DFT results

DFT-PBEsol predicts that ordered Cs0.5K0.5MgF3 in Fm-3m has a unit cell volume of 547.6 Å³, a number of atoms in the cell of 40 and a volume per atom of 13.69 Å³. r²SCAN+D3(BJ)-ATM predicts that Ca2RuH6 in Fm-3m has a unit cell volume (36 atoms) of 365.3 Å³. HISS gives MoRu3Si4 in R3 a unit cell volume (hexagonal axes, Z = 3) of 310.9 Å³ and a volume per atom of 12.96 Å³. PET-OMat-S (machine-learned potential) predicts that MgHg2Sn2Se5 in R3m has a unit cell volume (hexagonal axes) of 755.7 Å³ and a number of atoms in the cell of 30. DFT-PBEsol gives GdMnRuGe2 in I-4m2 (remark: not the ground state) a unit cell volume of 169.8 Å³ and a number of formula units Z of 2. DFT-PBEsol gives Ta3NbCo8 in Imm2 a unit cell volume of 586.1 Å³ and a number of formula units Z of 4. MS-B86bl gives Heusler TiNi2Ga in Fm-3m a unit cell volume (Z = 4) of 199.5 Å³. DFT-r2SCAN predicts that Y7ScO12 in R-3 has a unit cell volume (hexagonal axes) of 870.6 Å³ and a number of atoms in the cell of 60. DFT-PBEsol predicts that PbCdH4 in P4/mmm has a unit cell volume (Z = 1) of 73.57 Å³. DFT-r2SCAN gives ordered Sn0.5Ge0.5Te2 in P-42c (remark: doubtful: it relaxed to a cell whose proportions differ from the given one's by over 8%) a unit cell volume (12 atoms) of 449.1 Å³ and a volume per atom of 37.43 Å³. MACE-MPA-0 (machine-learned potential) gives La3Hg in I4/mmm a unit cell volume (8 atoms) of 250.6 Å³. PET-OMat-S (machine-learned potential) gives TiCoNiAl in P4/nmm a unit cell volume (Z = 2) of 101.5 Å³ and a volume per atom of 12.69 Å³. DFT-r2SCAN gives Zr (zirconium) in P63/mmc a unit cell volume (8 atoms) of 187.5 Å³ and a volume per atom of 23.44 Å³. revTPSS gives ZrTe (zirconium monotelluride) in Fm-3m a unit cell volume of 197.5 Å³ and a number of atoms in the cell of 8. DFT-PBEsol predicts that Cs2PtF6 (caesium hexafluoroplatinate(IV)) in P-3m1 has a unit cell volume (9 atoms) of 165.9 Å³. DFT-r2SCAN predicts that Ba3SnH5 in R-3m has a unit cell volume (hexagonal axes) of 1284 Å³ and a number of atoms in the cell of 54. r²SCAN+D3(BJ) gives Hf2ZrS3Se3 in R3 a unit cell volume (hexagonal axes) of 642.0 Å³ and a number of atoms in the cell of 27. PBE+U predicts that Lu2NiSi4O12 in C2/m has a unit cell volume (Z = 2) of 465.5 Å³ and a volume per atom of 12.25 Å³. MACE-MPA-0+D3(BJ) (machine-learned potential) gives Ag2CdSiS4 in Pmn21 a unit cell volume of 351.7 Å³ and a number of atoms in the cell of 16. rev-vdW-DF2 predicts that ZrMo3Se2Te6 in P3m1 has a unit cell volume of 301.6 Å³, a number of atoms in the cell of 12 and a volume per atom of 25.14 Å³. MS1 predicts that HfNb2C2 in Immm has a unit cell volume (Z = 2) of 137.6 Å³. DFT-PBE gives Mn3SnN in R-3m a unit cell volume (hexagonal axes) of 189.8 Å³, a number of atoms in the cell of 15 and a volume per atom of 12.65 Å³. DFT-r2SCAN gives AuGa9 in R32 a unit cell volume (hexagonal axes) of 580.8 Å³ and a number of formula units Z of 3. DFT-r2SCAN predicts that ordered In2Si1.5Ge0.5O7 in P1 (remark: doubtful: the cell isn't fully relaxed) has a unit cell volume (22 atoms) of 266.7 Å³ and a volume per atom of 12.12 Å³. r²SCAN+D3(BJ) gives Zn2Al2S2Se3 in P-3m1 a unit cell volume of 188.7 Å³, a number of formula units Z of 1 and a volume per atom of 20.97 Å³. rev-vdW-DF2 gives ZrPt2S2Se4 in P-3m1 a unit cell volume of 194.9 Å³ and a number of atoms in the cell of 9. DFT-PBEsol predicts that SrHfO3 (strontium hafnium oxide) in R3m has a unit cell volume (hexagonal axes) of 206.3 Å³ and a number of atoms in the cell of 15. DFT-PBE gives Au4InGe in P-6m2 a unit cell volume of 115.5 Å³ and a number of formula units Z of 1. r²SCAN+D3 gives IrGe in Pnma a unit cell volume (8 atoms) of 123.2 Å³. DFT-PBE gives Pd8Se in Cmmm a unit cell volume (Z = 2) of 289.4 Å³. DFT-PBEsol predicts that Zr2N2O in I4/mmm has a unit cell volume (10 atoms) of 175.6 Å³. r²SCAN+SOC gives ZrRhPdAl in I-4m2 a unit cell volume of 127.8 Å³ and a number of atoms in the cell of 8.